crystal & space group & case & measured & functional & remark & result \\
\hline
ordered Mg$_{0.5}$Zn$_{0.5}$Se & P3m1 & antisite Zn on the Se sublattice, Wyckoff site 1a, x = 0, y = 0, z = 0.62 & - & DD-RSH-CAM & further charges may be stable & (+1/+2) double donor level above the valence band 2.20 eV; (+1/+2) double donor level below the conduction band 1.39 eV; (0/+1) donor level above the valence band 2.59 eV; (0/+1) donor level below the conduction band 1.00 eV; (-1/0) acceptor level above the valence band 3.07 eV; (-1/0) acceptor level below the conduction band 0.52 eV \\
24R-CSi & - & As on the Si site, Wyckoff site 3a, x = 0, y = 0, z = 0.46 & CSi (4H, P63mc): defect level below the conduction band = 127 meV (for As, donor, cubic site) & HSE06 hybrid DFT & - & (0/+1) donor level above the valence band 2.54 eV; (0/+1) donor level below the conduction band 0.07 eV \\
haidingerite (CaHAsO$_4$·H$_2$O) & - & O vacancy defect, Wyckoff 8d, x = 0.11, y = 0.01, z = 0.66 & - & r2SCAN+rVV10 with HSE06 band edges & further charges may be stable & (0/+2) transition level above the valence band 3.23 eV; (0/+2) transition level below the conduction band 3.04 eV \\
Cu2GaAlTe4 & I-4 & Te vacancy & - & r2SCAN+rVV10 with HSE06 band edges & further charges may be stable & (-2/0) transition level above the valence band 0.94 eV; (-2/0) transition level below the conduction band 0.65 eV \\
AlCuHg$_2$Se$_4$ & I$\bar{4}$ & antisite Hg on the Cu sublattice & - & HSE06 hybrid DFT & - & (0/+1) donor level above the valence band 0.87 eV; (0/+1) donor level below the conduction band 0.00 eV \\
Ag$_2$InO$_4$Sc & P$\bar{3}$m1 & F on the O site, 2d (1/3, 2/3, z) with z = 0.08 & - & r2SCAN with HSE06 band edges & - & (0/+1) donor level above the valence band 2.13 eV; (0/+1) donor level below the conduction band 0.05 eV \\
F$_2$Sr$_2$Te & I4/mmm & H interstitial defect & - & r2SCAN with HSE06 band edges & - & (-1/0) acceptor level above the valence band 1.58 eV; (-1/0) acceptor level below the conduction band 1.54 eV \\
BaGa2Si2O8 & C2/c & Cr on Ga's site, site 8f at 0.13 0.43 0.89 & - & HSE06 hybrid DFT & - & (+1/+2) double donor level above the valence band 0.51 eV; (+1/+2) double donor level below the conduction band 5.49 eV; (0/+1) donor level above the valence band 2.91 eV; (0/+1) donor level below the conduction band 3.09 eV; (-1/0) acceptor level above the valence band 4.79 eV; (-1/0) acceptor level below the conduction band 1.21 eV \\
Pr$_2$(HPO$_3$)$_3$·H$_2$O & P2$_1$/c & F on the O site, reduced coordinates (0.34, 0.12, 0.8), position 4e & - & DD-RSH-CAM & 4f levels left out & (-1/+1) transition level above the valence band 5.75 eV; (-1/+1) transition level below the conduction band 4.06 eV \\
Ag2CdGeS4 & Pmn21 & Ge on Cd's site & - & r2SCAN with HSE06 band edges & further charges may be stable & (0/+2) transition level above the valence band 0.58 eV; (0/+2) transition level below the conduction band 1.18 eV \\
Ga4TiO8 & C2/m & N on O's site, site 4i at 0.35 0 0.54 & - & r2SCAN with HSE06 band edges & - & (0/+1) donor level above the valence band 1.21 eV; (0/+1) donor level below the conduction band 3.05 eV; (-1/0) acceptor level above the valence band 1.60 eV; (-1/0) acceptor level below the conduction band 2.66 eV \\
BaO$_{10}$Sc$_2$Si$_3$ & P2$_1$/m & K on the Ba site & - & HSE06 hybrid DFT & further charges may be stable & (-1/0) acceptor level above the valence band 0.70 eV; (-1/0) acceptor level below the conduction band 6.14 eV \\